DFT results

GePbC2 (P3m1) was studied in PBEsol, where its formation energy equals 1.0 eV per atom.
WMo2S2Se4 (Cm) was studied in HSE06+D3(BJ) (remark: doubtful: it includes the strain energy of another functional's geometry), where its formation energy equals -0.8 eV per atom.
Within r2SCAN, calcium cobalt aluminum silicide (Ca3Co5Al2Si5) (I4mm) is found to have a formation energy of -0.5 eV per atom.
MgSb2Se4 (C2/m) was studied in r2SCAN+rVV10, where its formation energy equals -0.6 eV per atom.
cesium lanthanum cerium telluride (Cs3LaCe2Te6) (C2/m) was studied in r2SCAN+rVV10, where its formation energy equals -1.7 eV per atom.
Within r2SCAN, calcium tantalum nitride (CaTa2N4) (Ama2) is found to have a formation energy of -1.4 eV per atom.
Within r2SCAN+U, calcium vanadium oxide (Ca5V3O12) (Pnma) is found to have a formation energy of -3.0 eV per atom.
Within r2SCAN, lanthanum iron cobalt silicide (La2FeCoSi2) (P-4m2) is found to have a formation energy of -0.6 eV per atom.